## Al5 Ru1 Ti4 [P4/mmm, no. 123]
PBEsol results
unit cell volume (Z = 1): 154.0 Å³